Computed values

At the DFT (r2SCAN) level, monoclinic Au$_{8}$Zn$_{3}$ (C2/m, no. 12) shows a R(450 nm) of 55 %, a R(550 nm) of 74 %, a R(633 nm) of 84 % and a R(650 nm) of 85 %.
According to r2SCAN+rVV10, rhombohedral BiSn$_{3}$Te$_{4}$ (R$\bar{3}$m, no. 166) has a R(450 nm) of 75 %, a R(550 nm) of 73 %, a R(633 nm) of 78 % and a R(650 nm) of 78 %.